{"formula": "La2Pt4InSi3", "sg": "P-4m2, #115", "xc": "PET-MAD-S 1.6 (machine-learned potential)", "cell volume V (10 atoms) [Å³]": 192.4}
{"formula": "Lu6O6SeS2", "sg": "P-31m", "xc": "r²SCAN-L", "unit cell volume [Å³]": 235.9, "number of formula units Z": 1, "volume per atom [Å³]": 15.73}
{"formula": "Zr3TiTa4Si4", "sg": "I4mm", "xc": "DFT (PBEsol)", "unit cell volume [Å³]": 417.5, "number of atoms in the cell": 24, "volume per atom [Å³]": 17.40}
{"formula": "Sb3AlPAs3", "sg": "R3m, #160", "xc": "PET-OMAD-S (machine-learned potential)", "remark": "doubtful: it relaxed to a cell whose proportions differ from the given one's by over 8%", "unit cell volume (hexagonal axes) [Å³]": 736.4, "number of formula units Z": 3, "volume per atom [Å³]": 30.68}
{"formula": "orthorhombic TbMnO3", "xc": "rev-vdW-DF2", "conventional cell volume [Å³]": 226.0, "number of atoms in the cell": 20}
{"formula": "Ba2HfRuO6", "sg": "P4/mmm", "xc": "DFT (PBEsol)", "remark": "not the ground state; doubtful", "unit cell volume (10 atoms) [Å³]": 135.5, "volume per atom [Å³]": 13.55}
{"formula": "PbB2F8", "sg": "P-3m1", "xc": "DFT-LDA", "volume of the unit cell (Z = 1) [Å³]": 128.9}
{"formula": "GaAlN2", "sg": "R-3m, #166", "xc": "DFT (PBE)", "volume of the unit cell (hexagonal axes, 12 atoms) [Å³]": 109.1, "volume per atom [Å³]": 9.089}
{"formula": "GaB5N4P2", "sg": "Amm2, #38", "xc": "GFN1-xTB (tight binding)", "conventional cell volume [Å³]": 308.7, "number of atoms in the cell": 24}
{"formula": "Zn3SnSe2Te2", "sg": "P4/mmm, #123", "xc": "DFT (PBEsol)", "unit cell volume (Z = 1) [Å³]": 182.7}
{"formula": "Be2HgZnS4", "sg": "Cm", "xc": "r2SCAN meta-GGA", "unit-cell volume [Å³]": 293.1, "number of formula units Z": 2}
{"formula": "HfTi3O8", "sg": "P-4m2", "xc": "SevenNet-0+D3(BJ) (machine-learned potential)", "volume of the unit cell [Å³]": 145.9, "number of formula units Z": 1, "volume per atom [Å³]": 12.16}
{"formula": "Y3InC", "sg": "Pm-3m, #221", "xc": "DFT (PBE)", "unit-cell volume (Z = 1) [Å³]": 119.2}
{"formula": "anatase-type SnO2", "sg": "I41/amd, #141", "xc": "PET-OMAD-S (machine-learned potential)", "unit-cell volume (Z = 4) [Å³]": 164.7}
{"formula": "Co16Al15B", "sg": "Fm-3m, #225", "xc": "r2SCAN meta-GGA", "volume of the conventional unit cell [Å³]": 1425, "number of atoms in the cell": 128}
{"formula": "Y4Mg2Se3S5", "sg": "R3m, #160", "xc": "r2SCAN meta-GGA", "volume of the conventional unit cell (hexagonal axes) [Å³]": 1088, "number of atoms in the cell": 42}
{"formula": "La2PAs", "sg": "R-3m, #166", "xc": "DFT-LDA", "cell volume V (hexagonal axes) [Å³]": 324.4, "number of formula units Z": 3}
{"formula": "RbInGeCl6", "sg": "P21", "xc": "r2SCAN meta-GGA", "cell volume (Z = 2) [Å³]": 570.4}
{"formula": "NaInSn2Sb4", "sg": "I-42m, #121", "xc": "r2SCAN meta-GGA", "unit cell volume (16 atoms) [Å³]": 584.6}
{"formula": "K2MgU2Se6", "sg": "C2/m, #12", "xc": "r²SCAN+rVV10", "unit-cell volume (Z = 2) [Å³]": 670.1}
{"formula": "CuAu-ordered InGaSb2", "sg": "P-4m2", "xc": "PET-OMAD-S (machine-learned potential)", "cell volume [Å³]": 126.0, "number of formula units Z": 1}
{"formula": "ZrPt4Se8Te2", "sg": "P3m1, #156", "xc": "rVV10", "unit-cell volume (Z = 1) [Å³]": 354.6, "volume per atom [Å³]": 23.64}
{"formula": "WPd4", "sg": "I4/m", "xc": "PET-OMat-S (machine-learned potential)", "volume of the conventional unit cell [Å³]": 151.5, "number of atoms in the cell": 10, "volume per atom [Å³]": 15.15}
{"formula": "AlSbSe2Te", "sg": "P3m1, #156", "xc": "vdW-DF3-opt2", "cell volume [Å³]": 128.8, "number of atoms in the cell": 5}